First-principles data

[r2SCAN+rVV10] TiCrS4 [P2/m]: net moment μ_net of the free-standing layer = 2.17 μB per formula unit, monolayer thickness between outermost atomic centers = 2.87 angstrom, single-layer strain on separation from the parent crystal = -0.2 %, d_interlayer (bulk) = 5.92 angstrom, minimum interlayer atom–atom distance = 3.59 angstrom
[r2SCAN+rVV10] Zn2AlPSe2 [Cmc21]: enthalpy of formation = -0.8 eV per atom
[DFT-r2SCAN] SnGa4Zn2 [C2/m]: lightness in the CIE L*a*b* color space = 95, CIE a* = -1, yellowness (b*) = -1, colour coordinate C* (CIELAB) = 1
[DFT-r2SCAN] WLu2Ba3O9 [P-3m1]: me* (DOS) = 2.0 mₑ, effective density of states at the conduction band edge at 300 K = 7.1e+19 per cm³, energy separation to the next conduction band = 0.09 eV, hole effective mass mh* = 1.6 mₑ, mh* (DOS) = 2.6 mₑ, effective valence band density of states (300 K) = 1.1e+20 per cm³
[DFT-r2SCAN] Al2PtSr [Cmcm]: C44 = 31.4 GPa, C55 = 67.3 GPa, C66 = 26.2 GPa
[DFT-r2SCAN] NiUB4 [I4/mmm]: enthalpy of formation = -0.5 eV per atom
[r2SCAN+rVV10] AlInSb2 [P-4m2], at T = 600 K: median mean free path (MFP) of heat-conducting phonons = 110 nm, median vg of heat-carrying phonons = 2.1 km/s, median phonon lifetime (heat-carrying modes) = 50 ps
[r2SCAN+rVV10] InGeF5 [C2/m]: interlayer binding energy without relaxation of the isolated layer = 138.5 meV/Å², d_interlayer (bulk) = 3.26 angstrom, minimum interlayer atom–atom distance = 2.43 angstrom
[DFT-HSE06] Zn5S3F4 [P-4m2]: calculated Eg (direct) = 4.12 eV
[DFT-r2SCAN] γ-copper(II) molybdate [P-1], (010)-oriented surface, top layer O, then O, Cu, MoO and O: local magnetic moment of the topmost Cu atoms = 0.51 Bohr magnetons
[DFT-HSE06] Ag2YSr [P4/mmm], at the lattice parameters of SrCaAg2 (remark: doubtful: the average over energy may be far from the value at the Fermi level itself, and can even change the other way): average DOS within approximately ±0.2 eV of the Fermi level = 0.690 states/eV per atom
[r2SCAN+rVV10] BaYTe2 [R3m]: enthalpy of formation = -1.8 eV per atom
[DD-r2SCANH] CdAs2 [I4122]: calculated largest Eg near the Fermi energy = 0.966 eV, calculated energy of the lowest unoccupied state relative to the highest occupied state = 0.966 eV [measured: band gap 1.0 eV (approximate value, crystalline)]
[DFT-r2SCAN] GaIrYCa [Amm2]: imaginary part of the interband dielectric function at 0.5 eV = 47, imaginary part of the interband dielectric function at 0.75 eV = 45, imaginary part of the interband dielectric function at 1 eV = 42, imaginary part of the interband dielectric function at 1.25 eV = 30, imaginary part of the interband dielectric function at 1.5 eV = 25, imaginary part of the interband dielectric function at 2 eV = 18
[r2SCAN with HSE06 band edges] LaSb3O9 [Cmcm], La(Sb), on the 4a site, fractional coordinates 0, 0, 0 (remark: further charges may be stable): unpaired electron count at charge -1 = 1, unpaired electron count at charge -2 = 0.00
[r2SCAN+rVV10 shifted to the HSE06 gap] NiBSe3 [C2/m]: calculated absorption onset relative to the band gap = 0.58 eV, lowest photon energy with direct absorption coefficient α_dir ≥ 10 μm⁻¹ = 1.23 eV, α_dir(589 nm) = 57 per μm, maximum theoretical PV efficiency for a 0.5-micrometer-thick absorber (direct absorption only) = 7.7 %